Computed values

PS3F (space group Pc); DFT (r2SCAN); refractive indices for light polarised (at θ = 31° from z and φ = 0° from x) 1.884; refractive indices for light polarised (along b) 1.990; refractive indices for light polarised (at θ = 59° from z and φ = 180° from x) 2.066
AlInMgTe4 (space group I-4); r2SCAN and r2SCAN+rVV10; refractive indices for light polarised (across c) 2.655; refractive indices for light polarised (along c) 2.671
chalcopyrite GaLiTe2; r2SCAN and r2SCAN+rVV10; refractive indices for light polarised (across c) 2.547; refractive indices for light polarised (along c) 2.648
Ca2AgBiS4 (space group Fmm2); DFT (r2SCAN); refractive indices for light polarised (along a) 3.171; refractive indices for light polarised (along b) 2.853; refractive indices for light polarised (along c) 3.035
W2MoSe2S4 (space group P-6m2); DFT (r2SCAN); refractive indices for light polarised (across c) 3.715; refractive indices for light polarised (along c) 2.259
CuBi2AgO2S2 (space group P-4m2); DFT (r2SCAN); refractive indices for light polarised (across c) 3.233; refractive indices for light polarised (along c) 3.068
AsS2 (space group C2); r2SCAN and r2SCAN+rVV10; refractive indices for light polarised (along z) 2.283; refractive indices for light polarised (along b) 2.723; refractive indices for light polarised (along a) 3.003
AlMgLiH6 (space group P321); DFT (r2SCAN); refractive indices for light polarised (across c) 1.947; refractive indices for light polarised (along c) 1.913